Calculated properties

- Er5Au2Bi (No. 140): DFT-r2SCAN Er 5d partial density of states at the Fermi level per eV per Er atom 0.93, Au 5d partial density of states at the Fermi level per eV per Au atom 0.075, Bi 6s partial density of states at the Fermi level per eV per Bi atom 0.014, Bi 6p partial density of states at the Fermi level per eV per Bi atom 0.18
- ScRhSn4 (No. 140): DFT-r2SCAN Sc 3d partial density of states at the Fermi level per eV per Sc atom 0.36, Rh 4d partial density of states at the Fermi level per eV per Rh atom 0.31, Sn 5s partial density of states at the Fermi level per eV per Sn atom 0.031, Sn 5p partial density of states at the Fermi level per eV per Sn atom 0.32
- Sr3Mn2ScO9 (No. 164): r2SCAN+U Sr 4d partial density of states at the Fermi level per eV per Sr atom 0.027, Mn 3d partial density of states at the Fermi level per eV per Mn atom 0.004, Sc 3d partial density of states at the Fermi level per eV per Sc atom 0.004, O 2p partial density of states at the Fermi level per eV per O atom 0.38
- La2YCo (No. 62): DFT-r2SCAN La 5d partial density of states at the Fermi level per eV per La atom 0.86, La 4f partial density of states at the Fermi level per eV per La atom 0.090, Y 4d partial density of states at the Fermi level per eV per Y atom 0.86, Co 3d partial density of states at the Fermi level per eV per Co atom 0.49
- Ba3Au4Al2 (No. 12): DFT-r2SCAN Ba 5d partial density of states at the Fermi level per eV per Ba atom 0.59, Au 5d partial density of states at the Fermi level per eV per Au atom 0.059, Al 3p partial density of states at the Fermi level per eV per Al atom 0.63
- ScAgGe (No. 187): DFT-r2SCAN Sc 3d partial density of states at the Fermi level per eV per Sc atom 0.32, Ag 4d partial density of states at the Fermi level per eV per Ag atom 0.033, Ge 4s partial density of states at the Fermi level per eV per Ge atom 0.004, Ge 4p partial density of states at the Fermi level per eV per Ge atom 0.064
- RuPtGa2 (No. 123): DFT-r2SCAN Ru 4d partial density of states at the Fermi level per eV per Ru atom 0.27, Pt 5d partial density of states at the Fermi level per eV per Pt atom 0.23, Ga 4s partial density of states at the Fermi level per eV per Ga atom 0.053, Ga 4p partial density of states at the Fermi level per eV per Ga atom 0.12
- Y2N (No. 166): r2SCAN+rVV10 Y 4d partial density of states at the Fermi level per eV per Y atom 0.47, N 2p partial density of states at the Fermi level per eV per N atom 0.023